Compound & Symmetry & Theory & Result \\
\hline
cubic ZrO2 (111)/HfS2 (0001) interface & - & r2SCAN+rVV10 & work of separation 0.431 J/m²; shortest distance across 3.28 Å; interface dipole 0.594 eV \\
monoclinic gadolinium tungstate & - & r2SCAN shifted to the HSE06 gap & onset of direct absorption at 1 per μm 5.47 eV; theoretical onset above band gap 0.24 eV; onset of direct absorption at 10 per μm 5.62 eV; direct absorption at 589 nm 0.00 per μm; efficiency of an ideal solar cell 0.5 μm thick by direct absorption 0.0 % \\
2H-molybdenum diselenide & - & HSE06+SOC & undoped Seebeck coefficient (a, 900 K) -84 μV/K; undoped Seebeck coefficient (c, 900 K) -277 μV/K \\
Co2Pd6Cu & P-6m2 & DFT-r2SCAN & formation energy 0.03 eV per atom \\